First-principles data

tetragonal F$_{4}$In$_{2}$Sn (space group I4/mmm, tetragonal) | LDA (remark: without LO-TO splitting) | highest-frequency Γ mode without LO–TO splitting 338 cm-1
AgAsF6 (space group R-3) | r2SCAN (remark: without LO-TO splitting) | highest-frequency Γ mode without LO–TO splitting 667 cm-1
Na2W2O7 (space group Cmc21) | r2SCAN (remark: without LO-TO splitting) | highest-frequency Γ mode without LO–TO splitting 971 cm-1
triclinic AsF$_{6}$O$_{2}$P (space group P-1, triclinic), at 2 GPa | r2SCAN+D3(BJ) (remark: without LO-TO splitting) | highest-frequency Γ mode without LO–TO splitting 1206 cm-1